Computed values

Cu2GaBS4 (I-4) by PBEsol => long-wavelength refractive index (mean over directions) 2.931